r2SCAN+U run on triclinic SmMn(SeO3)2Cl (No. 2) finished: elastic tensor component C44 = 26.4 GPa, elastic tensor component C55 = 29.9 GPa, elastic tensor component C66 = 19.7 GPa, elastic tensor component C14 = 5.3 GPa, elastic tensor component C15 = 1.6 GPa, elastic tensor component C16 = -1.9 GPa
PBEsol+DMFT run on orthorhombic Rh6NiAl5 (No. 65) finished: largest long-lived d-shell local moment in the paramagnetic state = 0.690 μ_B, maximum equal-time d-shell moment = 1.131 μ_B